[HSE06 + spin-orbit coupling] Sr2Cu2S3 (C2/m, #12), n-type carriers: (PF/τ)_max (300 K) = 7.1 ×10¹⁰ W/(m K² s), (PF/τ)_max (600 K) = 19 ×10¹⁰ W/(m K² s), (PF/τ)_max (900 K) = 31 ×10¹⁰ W/(m K² s)
[DFT (r2SCAN)] Sc2AsO2 (I4/mmm, #139): first-neighbor distance r(Sc–O) = 2.05 Å, first-neighbor distance r(Sc–As) = 3.20 Å